1. RbLuCdSe3 (space group No. 63): r2SCAN+rVV10 4p orbital population per Rb atom (occupied states) 6.0, occupied Rb 4p band center relative to the valence band maximum -10.63 eV, 5d orbital population per Lu atom (occupied states) 1.9, 4f orbital population per Lu atom (occupied states) 14, occupied Lu 4f band center relative to the valence band maximum -4.44 eV, 4d orbital population per Cd atom (occupied states) 10
2. CeScO2Se (space group P4mm): r2SCAN distance to the convex hull 33 meV/atom, E$_{coh}$ 6.53 eV/atom, volumetric mass density 5.14 g/cm³
3. tetragonal MgGaAlSe$_{4}$ (space group I-4): r2SCAN+rVV10 and r2SCAN largest longitudinal component of the piezoelectric stress tensor in any direction 0.20 C/m², effective d$_{33}$ along the optimum direction 3.3 pC/N, maximum shear piezoelectric coefficient d 8.8 pC/N, magnitude of the hydrostatic piezoelectric strain constant 0.0 pC/N, highest longitudinal piezoelectric coefficient g 46.5 mV m/N, largest squared thickness coupling factor 0.6 %
4. tetragonal CrRh$_{5}$Cu$_{2}$ (space group I4/mmm): r2SCAN J$_{s}$ 0.14 T, degree of spin polarisation at the Fermi energy 36 %